Computed values

With r²SCAN, we obtain for cubic Zr$_3$MgN [Pm$\bar{3}$m, #221] a temperature coefficient of resistivity at 300 K of 0.38 % per K, a volume resistivity at 77 K of 4.9 micro-ohm cm, a resistivity of a 8 nm nanowire along the most favorable of the three axes at 300 K of 56 micro-ohm cm, a current-weighted carrier mean free path ℓ (300 K) of 5.1 nm, a Drude momentum relaxation time at 300 K of 11 fs and an electronic thermal conductivity from the Wiedemann–Franz law at 300 K of 22 W m⁻¹ K⁻¹.

With r2SCAN+U+rVV10, we obtain for monoclinic Cu$_4$O$_5$ [C2, #5] a calculated minimum direct energy gap of 1.43 eV.

With r²SCAN, we obtain for Np-237 Moessbauer spectrometry of triclinic Np$_2$Rb$_5$F$_{12}$ [P$\bar{1}$, #2] a Np isomer shift relative to NpAl$_2$ of 15 mm/s.

With r²SCAN, we obtain for cubic Os$_4$Zr$_{11}$ [Fm$\bar{3}$m, #225] a magnetization M of 0.01 μB/atom.

Calculations on monoclinic BiPd$_8$Fe$_2$ [C2/m, #12] with r²SCAN yield a V$_{zz}$(Fe) of -1.58 ×10²¹ V/m², a η$_Q$(Fe) of 0.16, a V$_{zz}$(Bi) of -22.7 ×10²¹ V/m², a η$_Q$(Bi) of 0.19, a Bi quadrupolar coupling constant C$_Q$ (absolute value) of 232 MHz and a max. NQR freq. (Bi) of 38.5 MHz.

Calculations on Mg2RuGe [P63/mmc] with r²SCAN yield an electronic DOS at the Fermi energy of 0.53 per eV per atom.

Calculations on rhombohedral Fe$_{12}$As$_5$ [R32, #155] with r²SCAN yield an average Bader volume per Fe atom of 11.3 Å³ and an average Bader volume per As atom of 17.1 Å³.

Calculations on monoclinic GaAs$_3$O$_9$ [Cc, #9] with r²SCAN yield a V$_{zz}$(Ga) of 0.73 ×10²¹ V/m², a η$_Q$(Ga) of 0.72, a Ga quadrupolar coupling constant C$_Q$ (absolute value) of 3.03 MHz and a max. NQR freq. (Ga) of 1.64 MHz.

With r2SCAN+rVV10, we obtain for orthorhombic PtO$_2$ (110) covered by hexagonal Ru (0001) a shortest interatomic distance across the interface of 1.96 Å and an interface dipole Δ of -2.11 eV.

Calculations on a neutral O vacancy in Pb3ZrTi2O9 [Pmm2] with r²SCAN yield a total magnetic moment change ΔM upon vacancy formation of 0.00 μ_B.

With r2SCAN+U, we obtain for cubic VTiF$_6$ [Fm$\bar{3}$m, #225] an E$_f$ of -3.44 eV/atom.

Calculations on rhombohedral Cd$_5$PbTe$_6$ [R3, #146] with optPBE-vdW yield a V/N of 38.5 A^3/atom.

With r²SCAN, we obtain for orthorhombic NbPSe [Immm, #71] a V$_{zz}$(Se) of -10.4 ×10²¹ V/m² and a η$_Q$(Se) of 0.31.

Calculations on CsTlMgBr4 [P21/m] with r2SCAN+rVV10 yield a V$_{zz}$(Cs) of 3.22 ×10²¹ V/m², a η$_Q$(Cs) of 0.89, a Cs quadrupolar coupling constant C$_Q$ (absolute value) of 0.267 MHz, a max. NQR freq. (Cs) of 0.052 MHz, a V$_{zz}$(Tl) of 7.51 ×10²¹ V/m² and a η$_Q$(Tl) of 0.61.

Calculations on orthorhombic Sn$_2$SeS [Pmc2$_1$, #26] with r²SCAN yield a powder d$_{eff}$ of 8.57 pm/V, a largest nonlinear optical coefficient d with fundamental and second harmonic polarised in the same direction of 17.6 pm/V and a Miller δ of 0.004 pm/V.

Calculations on elpasolite YbNaCs$_2$F$_6$ with mBEEF yield a V/N of 18.4 A^3/atom.

Calculations on tetragonal Mo$_2$LaGe$_2$C [P4/mmm, #123] with r²SCAN yield an elastic constant C$_{11}$ of 364 GPa, an elastic constant C$_{12}$ of 85.9 GPa, an elastic constant C$_{13}$ of 82.4 GPa, an elastic constant C$_{33}$ of 263 GPa, an elastic constant C$_{44}$ of 85.7 GPa and an elastic constant C$_{66}$ of 85.7 GPa.

Calculations on orthorhombic Al$_3$Ag [Pmmn, #59] with r²SCAN yield an unscreened Drude plasma energy of 8.18 eV, a minimum unscreened ħω_p over polarizations of 6.50 eV, an energy of the lowest-lying plasmon of 15.57 eV, a LSPR quality factor −ε′/ε″ (λ = 633 nm) of 1.0, a solar absorptance of an opaque sample of 17 % and a T$_{lum}$ (film thickness 10 nm) of 9 %.

Calculations on tetragonal PdNi$_4$Sc$_5$ [P4/mmm, #123] with r²SCAN yield an interband imaginary permittivity ε″ at 3 eV of 11 and an interband imaginary permittivity ε″ at 5 eV of 11.

With r2SCAN+rVV10, we obtain for monoclinic AuPdTe$_3$ [P2$_1$/m, #11] a calculated band gap including spin-orbit coupling of 0.00 eV.

Calculations on the Sb$_{\mathrm{Sn}}$ defect in tetragonal SnBe$_2$SiAs$_4$ [I$\bar{4}$, #82] (at the allowed chemical potentials that minimize its formation energy) with r2SCAN with HSE06 band edges yield a formation energy at the VBM for charge state +1 of 0.06 eV and a formation energy at the VBM for charge state 0 of 1.12 eV.

With a fit to the RPA's screening (on r2SCAN's bands), we obtain for tetragonal Be$_8$Zn$_2$Li$_3$B$_3$O$_{16}$ [P$\bar{4}$, #81] a screening parameter μ of 1.51 Å⁻¹.

Calculations on monoclinic BaPbC$_2$O$_6$ [C2/c, #15] with r2SCAN shifted to the HSE06 gap + SOC yield a static index of refraction (electronic only) of 1.78, a high-frequency dielectric constant of 3.19, a RI at 589 nm of 1.82, a long-wavelength Δn of 0.168, a double refraction for 589 nm light of 0.181 and an Abbe number of 36.

Calculations on monoclinic UFr$_5$Se$_5$ [C2/m, #12] with r2SCAN+rVV10 yield a shortest U–Se bond length of 2.73 Å and a shortest Fr–Se bond length of 3.39 Å.